r²SCAN+rVV10 run on BaTh4Co4 (space group Pmmn) finished: volume of the unit cell = 426.6 Å³, number of atoms in the cell = 18, volume per atom = 23.70 Å³